Simulation summary

At the DFT (r2SCAN) level, tetragonal Ru₂LuGe₂ (I4/mmm) shows a formation energy from the elements of -0.64 eV per atom. According to r²SCAN+rVV10, a nanosheet of 3R-MoTe₂ (1 ML) has an energy of cleavage of 0.35 J/m2. According to PET-OMAD-S (machine-learned potential), AlGaF6 (R-3) has a volume of 11.4 Å³/atom. At the DFT-LDA level, hexagonal TiBeN₂ (P6̄m2) (remark: doubtful) shows a lowest q = 0 optical phonon frequency ν_opt (minus sign if imaginary) of -445.4 cm^-1. At the DFT (r2SCAN) level, rhombohedral Th₅La₃P₈ (R3̄m) shows a formation energy from the elements of -1.79 eV per atom. According to DFT (r2SCAN), hexagonal AlBeTh (P6̄m2) has a largest local moment of 0.14 μ_B, a saturation magnetization of 0.11 T and an unsigned degree of spin polarisation at E_F of 0.0 %. At the hybrid DFT (HSE06) level, CdTl2SnPo4 (I-42m) shows a calculated band gap E_g of 0.30 eV. According to DFT (r2SCAN), tetragonal Al₂Y₄Te (I4̄2d) has a calculated band gap E_g of 0.00 eV. At the DFT-LDA level, a nanosheet of triclinic PbC₂O₄ (P1̄) (2L) shows an energy of cleavage of 0.53 J/m2. According to DFT (r2SCAN), orthorhombic AgYSr₂Se₄ (Cmmm) has a formation energy from the elements of -1.84 eV per atom. At the DFT (PBEsol) level, cubic perovskite CsHgF3 (Pm-3m) (at 5 GPa) (remark: doubtful) shows a harmonic average of the effective mass of holes over crystal directions of 0.777 m0. At the WC level, rutile RuO₂ (uniaxially strained by -0.5% along [001]) shows a density of electronic states g(E) within roughly 0.2 eV on either side of the Fermi level of 0.572 states/eV per atom, an E_strain of 0.369 meV/atom and a uniaxial stress (tension positive) of -2.114 GPa.